DFT results

Q: What does r²SCAN give for CoSnO₂ (P6₃/mmc, #194)?
A: The cell volume V is 97.56 Å³, the number of atoms in the cell is 8 and the volume per atom is 12.19 Å³.